monoclinic SnPb₅S₆ (C2/m, No. 12), neutral Sn self-interstitial, 36-atom supercell by PBEsol → theoretical E_LUMO − E_HOMO 0.000 eV
monoclinic iron(II) diphosphate (Fe₂P₂O₇) (P2₁/c, No. 14), neutral O self-interstitial, 44-atom supercell by HSE06 → theoretical E_LUMO − E_HOMO 1.060 eV, M_tot per cell 34 μB, largest local magnetic moment (spin contribution) 4.116 μB
orthorhombic TlK (Cmce, No. 64), neutral K monovacancy (next to 4 K and 6 Tl), 24-atom supercell by HISS → theoretical E_LUMO − E_HOMO 0.000 eV, M_tot per cell 1 μB, largest local magnetic moment (spin contribution) 0.063 μB
monoclinic BiSn₂LiSe₄ (P2/m, No. 10), neutral Li-on-Bi antisite defect, 32-atom supercell by PBEsol → theoretical E_LUMO − E_HOMO 0.000 eV